Computed values

V3AuC2 (C2/m)
functional: r²SCAN
magnetization M: 0.0 μB per atom

TiNi14Zn (P4/mmm)
functional: r2SCAN + spin-orbit coupling
orbital moment of Ti for c-axis magnetisation: -0.005 μB
Ti orbital moment for magnetization along the a axis: -0.007 μB

YOF (P21/c), O vacancy
functional: r2SCAN with HSE06 band edges
remark: further charges may be stable
E_ZPL (electron capture, initial charge +2): 3.33 eV
Franck–Condon shift for electron capture at charge +2: 1.37 eV
average phonon energy for electron capture in charge state +2: 46 meV
lower limit on the Huang–Rhys factor for electron capture by a center of charge +2: 29.6
classical activation energy for non-radiative electron capture by a centre of charge +2: 0.70 eV
vertical emission energy for radiative electron capture by the +2 state: 1.96 eV

C10H16Cl6 (C2/c)
functional: r2SCAN+rVV10
C 2p orbital occupancy per atom: 3.1
H 1s orbital occupancy per atom: 0.7
H 1s-band center vs. VBM (occupied states): -4.24 eV
Cl 3p orbital occupancy per atom: 5.2
Cl 3p-band center vs. VBM (occupied states): -1.48 eV

NbCuGa2 (P4/mmm)
functional: r²SCAN
imaginary part of the interband dielectric function at 0.5 eV: 17
imaginary part of the interband dielectric function at 0.75 eV: 13
imaginary part of the interband dielectric function at 1 eV: 11
imaginary part of the interband dielectric function at 1.25 eV: 13
imaginary part of the interband dielectric function at 1.5 eV: 13
imaginary part of the interband dielectric function at 2 eV: 15

MgAuAl (P-62m)
functional: r²SCAN
optical reflectivity R at 450 nm: 64 %
optical reflectivity R at 550 nm: 77 %
optical reflectivity R at 633 nm: 81 %
optical reflectivity R at 650 nm: 82 %

Ta4NiAs (I422)
functional: r²SCAN
C11: 390 GPa
C12: 163 GPa
C13: 144 GPa
C33: 401 GPa
C44: 144 GPa
C66: 134 GPa

Zr3PS4 (R-3m)
functional: PBEsol
G-modulus: 23 GPa
elastic modulus (E): 57 GPa